Computed values

α-Sc / PBEsol / cell volume V (2 atoms) 47.25 Å³
Al1 As2 Ga3 P2 (space group Cmm2) / PET-OMAD-S (machine-learned potential) / cell volume V (16 atoms) 343.1 Å³